First-principles data

Q: What does DFT (r2SCAN) give for monoclinic ZnCu6Ti (space group C2/m, #12)?
A: The 3d-projected local density of states at the Fermi level per eV per titanium atom is 1.10, the 3d-projected local density of states at the Fermi level per eV per copper atom is 0.087 and the 3d-projected local density of states at the Fermi level per eV per zinc atom is 0.007.

Task: estimate the DFT (r2SCAN) result for cubic ZnMgSi (space group F-43m, #216).
Answer: 3d-projected local density of states at the Fermi level per eV per zinc atom 0.006 and 3p-projected local density of states at the Fermi level per eV per silicon atom 0.13

Task: estimate the DFT (r2SCAN) result for Pt6Cu5 (space group P-1).
Answer: 5d-projected local density of states at the Fermi level per eV per platinum atom 0.92 and 3d-projected local density of states at the Fermi level per eV per copper atom 0.29

Task: estimate the DFT (r2SCAN) result for tetragonal RuMo3V2 (space group I41/amd, #141).
Answer: 3d-projected local density of states at the Fermi level per eV per vanadium atom 0.68, 4d-projected local density of states at the Fermi level per eV per molybdenum atom 0.50 and 4d-projected local density of states at the Fermi level per eV per ruthenium atom 0.49

Q: What does DFT (r2SCAN) give for Mn2Sb3 (space group R-3c)?
A: The 3d-projected local density of states at the Fermi level per eV per manganese atom is 0.40, the 5s-projected local density of states at the Fermi level per eV per antimony atom is 0.030 and the 5p-projected local density of states at the Fermi level per eV per antimony atom is 0.36.

Q: What does DFT (r2SCAN) give for orthorhombic Al2GaCu2Sr (space group Cmcm, #63)?
A: The 4d-projected local density of states at the Fermi level per eV per strontium atom is 0.28, the 3d-projected local density of states at the Fermi level per eV per copper atom is 0.050, the 4s-projected local density of states at the Fermi level per eV per gallium atom is 0.013, the 4p-projected local density of states at the Fermi level per eV per gallium atom is 0.093 and the 3p-projected local density of states at the Fermi level per eV per aluminum atom is 0.21.

Task: estimate the DFT (r2SCAN) result for monoclinic Zn3AuY (space group P21/m, #11).
Answer: 4d-projected local density of states at the Fermi level per eV per yttrium atom 0.80, 5d-projected local density of states at the Fermi level per eV per gold atom 0.065 and 3d-projected local density of states at the Fermi level per eV per zinc atom 0.008

Q: What does DFT (r2SCAN) give for Y2HfInN (space group P4/mmm)?
A: The 4d-projected local density of states at the Fermi level per eV per yttrium atom is 0.64, the 5d-projected local density of states at the Fermi level per eV per hafnium atom is 1.08, the 5s-projected local density of states at the Fermi level per eV per indium atom is 0.009, the 5p-projected local density of states at the Fermi level per eV per indium atom is 0.063 and the 2p-projected local density of states at the Fermi level per eV per nitrogen atom is 0.062.

Task: estimate the DFT (r2SCAN) result for cubic PtLaSr2O6 (space group Fm-3m, #225).
Answer: 4d-projected local density of states at the Fermi level per eV per strontium atom 0.077, 5d-projected local density of states at the Fermi level per eV per lanthanum atom 0.030, 4f-projected local density of states at the Fermi level per eV per lanthanum atom 0.043, 5d-projected local density of states at the Fermi level per eV per platinum atom 1.62 and 2p-projected local density of states at the Fermi level per eV per oxygen atom 0.34

Task: estimate the r²SCAN+rVV10 result for trigonal Zr2Te2Se (space group P-3m1, #164).
Answer: 4d-projected local density of states at the Fermi level per eV per zirconium atom 0.55, 5s-projected local density of states at the Fermi level per eV per tellurium atom 0.002, 5p-projected local density of states at the Fermi level per eV per tellurium atom 0.20 and 4p-projected local density of states at the Fermi level per eV per selenium atom 0.087

Task: estimate the DFT (r2SCAN) result for tetragonal Sn4Ni (space group P4/mmm, #123).
Answer: 3d-projected local density of states at the Fermi level per eV per nickel atom 0.47, 5s-projected local density of states at the Fermi level per eV per tin atom 0.087 and 5p-projected local density of states at the Fermi level per eV per tin atom 0.30

Task: estimate the DFT (r2SCAN) result for monoclinic HfSc2 (space group Cm, #8).
Answer: 3d-projected local density of states at the Fermi level per eV per scandium atom 0.76 and 5d-projected local density of states at the Fermi level per eV per hafnium atom 0.62

Q: What does r²SCAN+U give for monoclinic Mn6P7O24 (space group P21/m, #11)?
A: The 3d-projected local density of states at the Fermi level per eV per manganese atom is 0.52, the 3p-projected local density of states at the Fermi level per eV per phosphorus atom is 0.007 and the 2p-projected local density of states at the Fermi level per eV per oxygen atom is 0.10.

Q: What does DFT (r2SCAN) give for WCr (space group Pm-3m)?
A: The 5d-projected local density of states at the Fermi level per eV per tungsten atom is 0.18 and the 3d-projected local density of states at the Fermi level per eV per chromium atom is 0.63.

Q: What does DFT (r2SCAN) give for Sr6Ag16N (space group Im-3m)?
A: The 4d-projected local density of states at the Fermi level per eV per strontium atom is 0.37, the 4d-projected local density of states at the Fermi level per eV per silver atom is 0.032 and the 2p-projected local density of states at the Fermi level per eV per nitrogen atom is 0.16.

Q: What does DFT (r2SCAN) give for monoclinic Sn7Au2Ni4 (space group C2/m, #12)?
A: The 3d-projected local density of states at the Fermi level per eV per nickel atom is 0.36, the 5d-projected local density of states at the Fermi level per eV per gold atom is 0.087, the 5s-projected local density of states at the Fermi level per eV per tin atom is 0.067 and the 5p-projected local density of states at the Fermi level per eV per tin atom is 0.29.

Task: estimate the DFT (r2SCAN) result for Zr4AuAlN2 (space group P-6m2).
Answer: 4d-projected local density of states at the Fermi level per eV per zirconium atom 0.60, 5d-projected local density of states at the Fermi level per eV per gold atom 0.12, 3p-projected local density of states at the Fermi level per eV per aluminum atom 0.15 and 2p-projected local density of states at the Fermi level per eV per nitrogen atom 0.077

Q: What does DFT (r2SCAN) give for LaZn (space group Pnma)?
A: The 5d-projected local density of states at the Fermi level per eV per lanthanum atom is 0.86, the 4f-projected local density of states at the Fermi level per eV per lanthanum atom is 0.10 and the 3d-projected local density of states at the Fermi level per eV per zinc atom is 0.009.

Task: estimate the DFT (r2SCAN) result for monoclinic Zn12AgMg16 (space group Cm, #8).
Answer: 4d-projected local density of states at the Fermi level per eV per silver atom 0.031 and 3d-projected local density of states at the Fermi level per eV per zinc atom 0.006

Q: What does r²SCAN+rVV10 give for BaSrNi (space group P21/m)?
A: The 5d-projected local density of states at the Fermi level per eV per barium atom is 0.57, the 4d-projected local density of states at the Fermi level per eV per strontium atom is 0.44 and the 3d-projected local density of states at the Fermi level per eV per nickel atom is 0.52.

Q: What does r²SCAN+U+rVV10 give for triclinic MoAg2RbBr8 (space group P-1, #2)?
A: The 4d-projected local density of states at the Fermi level per eV per silver atom is 0.43, the 4d-projected local density of states at the Fermi level per eV per molybdenum atom is 0.58 and the 4p-projected local density of states at the Fermi level per eV per bromine atom is 0.48.

Task: estimate the DFT (r2SCAN) result for monoclinic PtSr2Ge2 (space group C2/m, #12).
Answer: 4d-projected local density of states at the Fermi level per eV per strontium atom 0.35, 5d-projected local density of states at the Fermi level per eV per platinum atom 0.32, 4s-projected local density of states at the Fermi level per eV per germanium atom 0.026 and 4p-projected local density of states at the Fermi level per eV per germanium atom 0.49

Q: What does DFT (r2SCAN) give for tetragonal AgTiHf2 (space group P4/mmm, #123)?
A: The 5d-projected local density of states at the Fermi level per eV per hafnium atom is 0.94, the 3d-projected local density of states at the Fermi level per eV per titanium atom is 0.67 and the 4d-projected local density of states at the Fermi level per eV per silver atom is 0.039.

Q: What does DFT (r2SCAN) give for orthorhombic RhCoLa2 (space group Amm2, #38)?
A: The 5d-projected local density of states at the Fermi level per eV per lanthanum atom is 0.54, the 4f-projected local density of states at the Fermi level per eV per lanthanum atom is 0.057, the 3d-projected local density of states at the Fermi level per eV per cobalt atom is 0.47 and the 4d-projected local density of states at the Fermi level per eV per rhodium atom is 0.18.